Task: estimate the vdW-DF-cx result for Re<sub>2</sub>Mo<sub>2</sub>N in R-3m, no. 166.
Answer: cell volume (hexagonal axes) 194.2 Å³ and number of formula units Z 3

Task: estimate the PBEsol result for NiPtPdCo<sub>6</sub> in Cm, no. 8.
Answer: volume of the conventional unit cell (Z = 2) 206.7 Å³

Q: What does rev-vdW-DF2 give for SnGeSbP in P4mm, no. 99?
A: The conventional cell volume is 97.08 Å³ and the number of formula units Z is 1.

Q: What does r2SCAN give for cubic SnCsBr<sub>3</sub> in Pm-3m, no. 221?
A: The unit-cell volume is 197.8 Å³ and the number of formula units Z is 1.

Task: estimate the PBEsol result for PbSi<sub>3</sub>C<sub>4</sub> in Amm2, no. 38.
Answer: cell volume V 192.8 Å³ and number of formula units Z 2

Task: estimate the r2SCAN+rVV10 result for Hf4S5 in Pmn21.
Answer: volume of the conventional unit cell 330.5 Å³ and number of formula units Z 2

Q: What does PBE+D3 give for Al<sub>2</sub>In<sub>2</sub>Sr in Imm2, no. 44?
A: The volume of the conventional unit cell (Z = 2) is 255.8 Å³.

Q: What does r2SCAN give for Cd<sub>3</sub>Mg<sub>2</sub>S<sub>2</sub>Te<sub>3</sub> in Imm2, no. 44?
A: The unit-cell volume is 602.7 Å³ and the number of formula units Z is 2.

Q: What does r2SCAN give for MgRhSn2 in P42/mnm?
A: The unit cell volume (16 atoms) is 357.9 Å³ and the volume per atom is 22.37 Å³.

Task: estimate the r2SCAN result for NaLiSc2Te4 in I-4.
Answer: unit cell volume 582.2 Å³ and number of formula units Z 2

Task: estimate the RPBE result for chalcopyrite-type ZnSiP<sub>2</sub>.
Answer: cell volume V (Z = 4) 317.3 Å³

Q: What does PET-OMat-S (machine-learned potential) give for Ti2CoNi in I4/mmm?
A: The cell volume (Z = 4) is 215.0 Å³ and the volume per atom is 13.44 Å³.

Task: estimate the PBE result for CoTiGe in P-62m, no. 189.
Answer: unit cell volume 124.0 Å³ and number of atoms in the cell 9

Q: What does rVV10 give for ordered WSe<sub>0.75</sub>S<sub>0.25</sub>Te in Pm, no. 6?
A: The volume of the conventional unit cell is 283.4 Å³ and the number of atoms in the cell is 12.

Task: estimate the r2SCAN result for Cu<sub>7</sub>O<sub>7</sub>AsF<sub>5</sub> in Fdd2, no. 43.
Answer: unit-cell volume (Z = 16) 3485 Å³ and volume per atom 10.89 Å³

Q: What does PET-OMat-S+D3(BJ) (machine-learned potential) give for Ba<sub>3</sub>As<sub>2</sub>N in P-62m, no. 189?
A: The volume of the conventional unit cell (12 atoms) is 363.1 Å³ and the volume per atom is 30.26 Å³.

Q: What does PBEsol give for BaMn2SnO6 in P4/mmm?
A: The volume of the unit cell is 113.1 Å³, the number of formula units Z is 1 and the volume per atom is 11.31 Å³.

Task: estimate the r2SCAN result for Co<sub>4</sub>Mn<sub>3</sub>Ge in Im-3m, no. 229.
Answer: unit cell volume 184.2 Å³, number of formula units Z 2 and volume per atom 11.51 Å³

Task: estimate the PBEsol result for Ba2Hf3O8 in C2/m.
Answer: unit cell volume 415.9 Å³ and number of formula units Z 2

Q: What does PET-OMat-S (machine-learned potential) give for Pd<sub>2</sub>TiSiGe in I4mm, no. 107?
A: The unit cell volume is 160.6 Å³ and the number of atoms in the cell is 10.

Task: estimate the r2SCAN result for CuIr<sub>2</sub>Tb<sub>2</sub> in Immm, no. 71.
Answer: unit-cell volume (10 atoms) 194.8 Å³

Task: estimate the r2SCAN result for Ti<sub>8</sub>ZrO<sub>6</sub> in P2/m, no. 10.
Answer: unit-cell volume (Z = 1) 185.9 Å³

Task: estimate the r2SCAN result for MgOHCl in R3m, no. 160.
Answer: unit cell volume (hexagonal axes) 154.1 Å³, number of formula units Z 3 and volume per atom 12.84 Å³

Q: What does r2SCAN give for Al<sub>6</sub>Au<sub>2</sub>Pd in Immm, no. 71?
A: The unit cell volume is 320.4 Å³ and the number of formula units Z is 2.